Simulation summary

rhombohedral TiMo2Be9 [R-3m] by DFT-r2SCAN → E_form -0.29 eV atom⁻¹